intermetallic Ta5Nb4 [#69] was studied in r2SCAN, where its elastic constant C44 equals 45.7 GPa, its elastic constant C55 equals 60.3 GPa and its elastic constant C66 equals 49.4 GPa.
Within r2SCAN, BaAu2Zn6 [P4/mmm] is found to have a Fermi-level density of states of 0.32 per eV per atom.
Within r2SCAN, intermetallic BaPt2Zn4 [#136] is found to have an atomic volume of 18.5 Å^3/atom.
AgCrTiS4 (silver chromium titanium sulfide) [#8] was studied in r2SCAN, where its average net Bader charge per Ag atom equals 0.55 e, its average net Bader charge per Cr atom equals 1.39 e, its average net Bader charge per Ti atom equals 1.86 e and its average net Bader charge per S atom equals -0.95 e.
Within PBEsol, Bi1 Na2 Se1 Te3 Y1 [#6] (+2% biaxial (010) strain at constant perpendicular cell length) is found to have an E(ε) − E(0) of 5.228 meV atom⁻¹ and an average of the two in-plane principal stresses (tension taken as positive) of 1.325 GPa.
TiWMoIr [F-43m] was studied in LDA, where its near-Fermi-level density of states (DOS, window half-width ≈ 0.2 eV) equals 0.744 states/eV per atom and its mean Fermi velocity ⟨vF⟩ equals 3.703 10⁵ m/s.
Within r2SCAN, Y3Pd7Ge2 (yttrium palladium germanide) [#139] is found to have an ε2^inter(3 eV) of 14 and an ε2^inter(5 eV) of 7.5.
Within r2SCAN, the Br(O) defect (site 3 of 3) in magnesium selenate [#62] (site fraction 1/32) is found to have a net spin magnetization integrated over the cell of 1 μ_B and a highest spin magnetic moment among all atomic sites of 0.329 μ_B.
Within mTASK, intermetallic BaPd2Sn2 [#129] is found to have a near-Fermi-level density of states (DOS, window half-width ≈ 0.2 eV) of 0.488 states/eV per atom.
SrNiCuSi [R3m] was studied in r2SCAN-L, where its near-Fermi-level density of states (DOS, window half-width ≈ 0.2 eV) equals 0.459 states/eV per atom and its mean Fermi velocity ⟨vF⟩ equals 5.530 10⁵ m/s.
Within MS2, monticellite (CaMgSiO4) [Pnma] is found to have a C33 of 228 GPa, a C44 of 62.3 GPa and a C66 of 50.8 GPa.
Within r2SCAN, Ba2CrPaS6 [P21/c] is found to have a principal EFG component Vzz at the Ba site of -3.57 ×10²¹ V/m², a ηQ(Ba) of 0.84, a magnitude of the Ba quadrupole coupling constant of 20.4 MHz, a highest nuclear quadrupole resonance frequency of barium of 11.3 MHz, a principal EFG component Vzz at the Cr site of 0.068 ×10²¹ V/m² and a ηQ(Cr) of 0.96.
Interstitial Ni in Lu2Hf2O7 [C2/m] was studied in r2SCAN, against HSE06's band edges, where its position of the defect's donor level below E_CBM equals 2.15 eV, its acceptor transition level relative to the valence band maximum equals 5.04 eV and its deepest defect energy level (above the VBM or below the CBM, whichever is closer) equals 2.74 eV.
indium(I) fluoride [#129] was studied in r2SCAN+rVV10, where its luminous transmittance of a 10 nm thick film equals 25 %, its hyperbolic window width equals 0.67 eV and its mean interband ε″ (800–2500 nm) equals 0.02.
The Zr(Nb) defect (4-fold site) in sodium triniobate [#59] (site fraction 1/12) was studied in r2SCAN+D3(BJ), where its ΔE_sub equals 0.76 eV.
Within r2SCAN+rVV10, In4 S3 Sb1 [#139] is found to have a calculated density of 6.00 g/cc, an energy relative to competing phases of 104 meV atom⁻¹, a cohesion energy of 3.30 eV per atom and a DOS at the Fermi level of 0.35 per eV per atom.